| crystal | space group | method | result |
|---|---|---|---|
| Cu1 Pd6 V2 | Fmmm, orthorhombic | r2SCAN | energy above hull 13 meV/atom; cohesive energy 4.45 eV/atom; states at Fermi level 0.61 per eV per atom; unenhanced Sommerfeld coefficient 12.96 mJ/(mol K²); density 10.4 g/cm³ |
| Ga3 Ni2 Y1 | P6/mmm, hexagonal | r2SCAN | energy above hull 6 meV/atom; cohesive energy 4.26 eV/atom; states at Fermi level 0.43 per eV per atom; unenhanced Sommerfeld coefficient 6.00 mJ/(mol K²); density 7.48 g/cm³ |
| Bi2 Ir1 Sc4 | I4/mcm, tetragonal | r2SCAN | energy above hull 0.0 meV/atom; cohesive energy 4.84 eV/atom; states at Fermi level 0.33 per eV per atom; unenhanced Sommerfeld coefficient 5.39 mJ/(mol K²); density 7.65 g/cm³; formation energy with spin-orbit coupling -0.845 eV/atom |
| Ge2 Li4 Ni1 Pd1 | P-4m2, tetragonal | r2SCAN | energy above hull 13 meV/atom; cohesive energy 3.30 eV/atom; states at Fermi level 0.37 per eV per atom; unenhanced Sommerfeld coefficient 6.88 mJ/(mol K²); density 5.46 g/cm³ |
| Ag1 Au2 La4 Pd1 | R-3m, rhombohedral | r2SCAN | energy above hull 54 meV/atom; cohesive energy 4.37 eV/atom; states at Fermi level 0.88 per eV per atom; unenhanced Sommerfeld coefficient 16.64 mJ/(mol K²); density 9.12 g/cm³; formation energy with spin-orbit coupling -0.688 eV/atom |
| La1 Ni12 | I4/mmm, tetragonal | r2SCAN | energy above hull 59 meV/atom; cohesive energy 4.65 eV/atom; states at Fermi level 1.13 per eV per atom; unenhanced Sommerfeld coefficient 34.4 mJ/(mol K²); density 8.80 g/cm³ |
| Ga1 La1 Rh1 | P-62m, hexagonal | r2SCAN | energy above hull 35 meV/atom; cohesive energy 4.92 eV/atom; states at Fermi level 0.88 per eV per atom; unenhanced Sommerfeld coefficient 6.21 mJ/(mol K²); density 8.32 g/cm³ |
| Cl6 Re1 | R-3, rhombohedral | r2SCAN+rVV10 | energy above hull 0.0 meV/atom; cohesive energy 3.08 eV/atom; states at Fermi level 0.50 per eV per atom; unenhanced Sommerfeld coefficient 8.19 mJ/(mol K²); density 3.99 g/cm³; formation energy with spin-orbit coupling -0.804 eV/atom |
| Ag1 In1 Sn2 Sr1 | I-4m2, tetragonal | r2SCAN | energy above hull 70 meV/atom; cohesive energy 3.05 eV/atom; states at Fermi level 0.27 per eV per atom; unenhanced Sommerfeld coefficient 3.20 mJ/(mol K²); density 6.48 g/cm³; formation energy with spin-orbit coupling -0.336 eV/atom |
| Zr5Ga2Ge | I4/mcm | r2SCAN | energy above hull 52 meV/atom; cohesive energy 5.39 eV/atom; states at Fermi level 0.68 per eV per atom; unenhanced Sommerfeld coefficient 12.80 mJ/(mol K²); density 6.86 g/cm³ |
| Mg1 Mn2 Pd9 | P4/mmm, tetragonal | r2SCAN | energy above hull 4 meV/atom; cohesive energy 4.15 eV/atom; states at Fermi level 0.86 per eV per atom; unenhanced Sommerfeld coefficient 24.4 mJ/(mol K²); density 10.1 g/cm³ |
| Au4 In6 Sr1 | I-42m, tetragonal | r2SCAN | energy above hull 115 meV/atom; cohesive energy 3.06 eV/atom; states at Fermi level 0.42 per eV per atom; unenhanced Sommerfeld coefficient 10.8 mJ/(mol K²); density 9.33 g/cm³; formation energy with spin-orbit coupling -0.358 eV/atom |
| Sc6TiS8 | Fm-3m | r2SCAN | energy above hull 22 meV/atom; cohesive energy 5.60 eV/atom; states at Fermi level 0.41 per eV per atom; unenhanced Sommerfeld coefficient 14.4 mJ/(mol K²); density 3.44 g/cm³ |
| Pd8 Ta1 | I4/mmm, tetragonal | r2SCAN | energy above hull 0.0 meV/atom; cohesive energy 4.86 eV/atom; states at Fermi level 0.62 per eV per atom; unenhanced Sommerfeld coefficient 13.23 mJ/(mol K²); density 12.67 g/cm³; formation energy with spin-orbit coupling -0.327 eV/atom |
| Cu2 Ni1 | Pnma, orthorhombic | r2SCAN | energy above hull 39 meV/atom; cohesive energy 4.11 eV/atom; states at Fermi level 0.51 per eV per atom; unenhanced Sommerfeld coefficient 3.60 mJ/(mol K²); density 9.32 g/cm³ |
| Mn1 Sc1 Zn11 | C2/m, monoclinic | r2SCAN | energy above hull 24 meV/atom; cohesive energy 1.96 eV/atom; states at Fermi level 0.23 per eV per atom; unenhanced Sommerfeld coefficient 7.2 mJ/(mol K²); density 7.06 g/cm³ |
| NbV4W3 | Pmmm | r2SCAN | energy above hull 51 meV/atom; cohesive energy 6.17 eV/atom; states at Fermi level 1.09 per eV per atom; unenhanced Sommerfeld coefficient 20.48 mJ/(mol K²); density 11.97 g/cm³; formation energy with spin-orbit coupling -0.033 eV/atom |
| LaMg6Ag6 | Immm | r2SCAN | energy above hull 48 meV/atom; cohesive energy 2.60 eV/atom; states at Fermi level 0.52 per eV per atom; unenhanced Sommerfeld coefficient 16.0 mJ/(mol K²); density 5.82 g/cm³ |
| Ca6 Mg5 Sn1 | Cmmm, orthorhombic | r2SCAN | energy above hull 58 meV/atom; cohesive energy 2.24 eV/atom; states at Fermi level 0.61 per eV per atom; unenhanced Sommerfeld coefficient 17.2 mJ/(mol K²); density 2.19 g/cm³; formation energy with spin-orbit coupling -0.216 eV/atom |
| Ga1 Ni8 P2 | P-1, triclinic | r2SCAN | energy above hull 63 meV/atom; cohesive energy 4.64 eV/atom; states at Fermi level 0.60 per eV per atom; unenhanced Sommerfeld coefficient 15.5 mJ/(mol K²); density 8.29 g/cm³ |
| Ba2 Pt6 Si1 Zn1 | R-3m, rhombohedral | r2SCAN | energy above hull 47 meV/atom; cohesive energy 5.23 eV/atom; states at Fermi level 0.20 per eV per atom; unenhanced Sommerfeld coefficient 4.7 mJ/(mol K²); density 11.92 g/cm³; formation energy with spin-orbit coupling -0.762 eV/atom |
| Mg2 Sr1 Zn1 | Cmcm, orthorhombic | r2SCAN | energy above hull 0.0 meV/atom; cohesive energy 1.83 eV/atom; states at Fermi level 0.54 per eV per atom; unenhanced Sommerfeld coefficient 5.04 mJ/(mol K²); density 3.13 g/cm³ |
| La2 Mg1 Sr1 | Immm, orthorhombic | r2SCAN | energy above hull 86 meV/atom; cohesive energy 2.83 eV/atom; states at Fermi level 1.07 per eV per atom; unenhanced Sommerfeld coefficient 10.08 mJ/(mol K²); density 4.32 g/cm³ |
| Ga5 Pd1 Sc6 | Cmmm, orthorhombic | r2SCAN | energy above hull 38 meV/atom; cohesive energy 4.22 eV/atom; states at Fermi level 0.59 per eV per atom; unenhanced Sommerfeld coefficient 16.6 mJ/(mol K²); density 5.39 g/cm³ |
| Mo1 Ti2 V2 | C2/m, monoclinic | r2SCAN | energy above hull 42 meV/atom; cohesive energy 4.89 eV/atom; states at Fermi level 1.25 per eV per atom; unenhanced Sommerfeld coefficient 14.75 mJ/(mol K²); density 6.39 g/cm³ |
| Ta5 V1 W6 | Immm, orthorhombic | r2SCAN | energy above hull 51 meV/atom; cohesive energy 7.76 eV/atom; states at Fermi level 0.78 per eV per atom; unenhanced Sommerfeld coefficient 22.0 mJ/(mol K²); density 17.34 g/cm³; formation energy with spin-orbit coupling -0.068 eV/atom |
| Nb12 Pt1 Zn3 | Pmmm, orthorhombic | r2SCAN | energy above hull 50 meV/atom; cohesive energy 5.60 eV/atom; states at Fermi level 0.98 per eV per atom; unenhanced Sommerfeld coefficient 37.0 mJ/(mol K²); density 9.13 g/cm³; formation energy with spin-orbit coupling -0.150 eV/atom |
| B1 Br6 Zr4 | Pbam, orthorhombic | r2SCAN+rVV10 | energy above hull 0.0 meV/atom; cohesive energy 5.02 eV/atom; states at Fermi level 0.30 per eV per atom; unenhanced Sommerfeld coefficient 7.7 mJ/(mol K²); density 4.92 g/cm³ |
| C1 La2 Sb2 Sc2 | I4/mmm, tetragonal | r2SCAN | energy above hull 0.0 meV/atom; cohesive energy 5.24 eV/atom; states at Fermi level 0.63 per eV per atom; unenhanced Sommerfeld coefficient 10.43 mJ/(mol K²); density 5.93 g/cm³; formation energy with spin-orbit coupling -1.152 eV/atom |
| Ba2 Pt1 Sr2 | P4/mmm, tetragonal | r2SCAN | energy above hull 35 meV/atom; cohesive energy 3.11 eV/atom; states at Fermi level 0.72 per eV per atom; unenhanced Sommerfeld coefficient 8.45 mJ/(mol K²); density 4.39 g/cm³; formation energy with spin-orbit coupling -0.407 eV/atom |
| Bi1 Ca1 Fe2 O6 | I4mm, tetragonal | r2SCAN+U | energy above hull 90 meV/atom; states at Fermi level 0.07 per eV per atom; unenhanced Sommerfeld coefficient 1.7 mJ/(mol K²); density 6.43 g/cm³; formation energy with spin-orbit coupling -1.767 eV/atom |
| Al1 In2 Pd1 Pt2 Zr3 | Amm2, orthorhombic | r2SCAN | energy above hull 0.0 meV/atom; cohesive energy 5.47 eV/atom; states at Fermi level 0.26 per eV per atom; unenhanced Sommerfeld coefficient 5.40 mJ/(mol K²); density 10.01 g/cm³; formation energy with spin-orbit coupling -0.926 eV/atom |